Calculations on Gd_Ga in a-Ga–O (40 at.% Ga and 60 at.% O) (arithmetic mean over sites) with HSE06 hybrid DFT (remark: this method missed its lab check; a learned potential made the glass) yield an ε_vert(+1→0) − E_VBM of 2.57 eV and an unrelaxed charge transition level, energy below E_CBM, +1 → 0 in the +1 geometry of 1.15 eV.
Calculations on Nᵢ in a-La–Al–O (20 at.% La, 20 at.% Al and 60 at.% O) (arithmetic mean over sites) with HSE06 hybrid DFT (remark: this method missed its lab check; a learned potential made the glass; only 3 of 6 sites gave a value) yield an ε_vert(+1→0) − E_VBM of 3.89 eV and an unrelaxed charge transition level, energy below E_CBM, +1 → 0 in the +1 geometry of 1.35 eV.
With HSE06 hybrid DFT, we obtain for interstitial O in amorphous GeO2 (mean over sites) (remark: this method missed its lab check; a learned potential made the glass; often inside a band) an ε_vert(-1→-2) − E_VBM of 5.62 eV and an unrelaxed charge transition level, energy below E_CBM, -1 → -2 in the -1 geometry of -0.39 eV.
Calculations on Ag_Si in amorphous silicon-nitrogen (42.9 at.% Si and 57.1 at.% N) (arithmetic mean over sites) with HSE06 hybrid DFT (remark: this method missed its lab check in oxides; a learned potential made the glass; only 3 of 6 sites gave a value) yield an ε_vert(-1→0) − E_VBM of 0.35 eV, an unrelaxed charge transition level, energy below E_CBM, -1 → 0 in the -1 geometry of 3.99 eV, an ε_vert(-2→-1) − E_VBM of 1.08 eV and an unrelaxed charge transition level, energy below E_CBM, -2 → -1 in the -2 geometry of 3.29 eV.
With HSE06 hybrid DFT, we obtain for Vac_O in a-Hf–Si–O (16.7 at.% Hf, 16.7 at.% Si and 66.7 at.% O) (arithmetic mean over sites) (remark: this method missed its lab check; a learned potential made the glass; only 1 of 12 sites gave a value) an ε_vert(0→-1) − E_VBM of 6.27 eV and an unrelaxed charge transition level, energy below E_CBM, 0 → -1 in the 0 geometry of -0.23 eV.
Calculations on Vac_H in hydrogenated amorphous silicon, with 10% H (arithmetic mean over sites) with HSE06 hybrid DFT (remark: this method missed its lab check in oxides; a learned potential made the glass) yield an ε_vert(0→-1) − E_VBM of 1.14 eV and an unrelaxed charge transition level, energy below E_CBM, 0 → -1 in the 0 geometry of 0.32 eV.
With HSE06 hybrid DFT, we obtain for Sb_Zr in a-Zr–O (33.3 at.% Zr and 66.7 at.% O) (arithmetic mean over sites) (remark: this method missed its lab check; a learned potential made the glass) an ε_vert(0→+1) − E_VBM of 1.96 eV, an unrelaxed charge transition level, energy below E_CBM, 0 → +1 in the 0 geometry of 3.25 eV, an ε_vert(0→-1) − E_VBM of 4.06 eV, an unrelaxed charge transition level, energy below E_CBM, 0 → -1 in the 0 geometry of 1.15 eV, an ε_vert(-1→0) − E_VBM of 1.11 eV and an unrelaxed charge transition level, energy below E_CBM, -1 → 0 in the -1 geometry of 4.10 eV.
Calculations on Cᵢ in a-In–Ga–Zn–O (14.3 at.% In, 14.3 at.% Ga, 14.3 at.% Zn and 57.1 at.% O) (arithmetic mean over sites) with HSE06 hybrid DFT (remark: this method missed its lab check; a learned potential made the glass; only 3 of 6 sites gave a value; often inside a band) yield an ε_vert(+2→+3) − E_VBM of -0.55 eV and an unrelaxed charge transition level, energy below E_CBM, +2 → +3 in the +2 geometry of 3.15 eV.
With HSE06 hybrid DFT, we obtain for Au on Si's site in amorphous SiO2 (mean over sites) (remark: this method missed its lab check; a learned potential made the glass; HSE06 spreads holes too much in silica) an ε_vert(0→-1) − E_VBM of 3.86 eV, an unrelaxed charge transition level, energy below E_CBM, 0 → -1 in the 0 geometry of 3.64 eV, an ε_vert(-1→0) − E_VBM of 1.28 eV, an unrelaxed charge transition level, energy below E_CBM, -1 → 0 in the -1 geometry of 6.22 eV, an ε_vert(-2→-1) − E_VBM of 3.70 eV and an unrelaxed charge transition level, energy below E_CBM, -2 → -1 in the -2 geometry of 3.80 eV.
With HSE06 hybrid DFT, we obtain for Vac_Al in a-Zr–Al–O (18.2 at.% Zr, 18.2 at.% Al and 63.6 at.% O) (arithmetic mean over sites) (remark: this method missed its lab check; a learned potential made the glass) an ε_vert(-2→-3) − E_VBM of 3.64 eV and an unrelaxed charge transition level, energy below E_CBM, -2 → -3 in the -2 geometry of 1.63 eV.
Calculations on O vacancy in amorphous ZnSnO3 (mean over sites) with HSE06 hybrid DFT (remark: this method missed its lab check; a learned potential made the glass; only 1 of 6 sites gave a value) yield an ε_vert(-1→0) − E_VBM of 2.26 eV, an unrelaxed charge transition level, energy below E_CBM, -1 → 0 in the -1 geometry of 0.40 eV, an ε_vert(-1→-2) − E_VBM of 3.74 eV and an unrelaxed charge transition level, energy below E_CBM, -1 → -2 in the -1 geometry of -1.08 eV.
Calculations on Cd_Si in a-Si–N–O (40 at.% Si, 40 at.% N and 20 at.% O) (arithmetic mean over sites) with HSE06 hybrid DFT (remark: this method missed its lab check in oxides; a learned potential made the glass; only 1 of 6 sites gave a value) yield an ε_vert(0→-1) − E_VBM of 4.94 eV and an unrelaxed charge transition level, energy below E_CBM, 0 → -1 in the 0 geometry of 0.20 eV.
Calculations on Au_Al in a-Al–O (40 at.% Al and 60 at.% O) (arithmetic mean over sites) with HSE06 hybrid DFT (remark: this method missed its lab check; a learned potential made the glass; only 3 of 6 sites gave a value; often inside a band) yield an ε_vert(0→+1) − E_VBM of -0.31 eV and an unrelaxed charge transition level, energy below E_CBM, 0 → +1 in the 0 geometry of 5.78 eV.
With HSE06 hybrid DFT, we obtain for Ge_Al in a-Al–N (50 at.% Al and 50 at.% N) (arithmetic mean over sites) (remark: this method missed its lab check in oxides; a learned potential made the glass) an ε_vert(0→+1) − E_VBM of 0.44 eV, an unrelaxed charge transition level, energy below E_CBM, 0 → +1 in the 0 geometry of 3.09 eV, an ε_vert(0→-1) − E_VBM of 3.01 eV, an unrelaxed charge transition level, energy below E_CBM, 0 → -1 in the 0 geometry of 0.52 eV, an ε_vert(-1→0) − E_VBM of 0.98 eV and an unrelaxed charge transition level, energy below E_CBM, -1 → 0 in the -1 geometry of 2.57 eV.
Calculations on Nb_Hf in a-Al–Hf–O (25 at.% Al, 12.5 at.% Hf and 62.5 at.% O) (arithmetic mean over sites) with HSE06 hybrid DFT (remark: this method missed its lab check; a learned potential made the glass; often inside a band) yield an ε_vert(0→-1) − E_VBM of 5.78 eV and an unrelaxed charge transition level, energy below E_CBM, 0 → -1 in the 0 geometry of -0.05 eV.
Calculations on Mo on Y's site in amorphous Y2O3 (mean over sites) with HSE06 hybrid DFT (remark: this method missed its lab check; a learned potential made the glass) yield an ε_vert(-1→0) − E_VBM of 2.92 eV and an unrelaxed charge transition level, energy below E_CBM, -1 → 0 in the -1 geometry of 2.28 eV.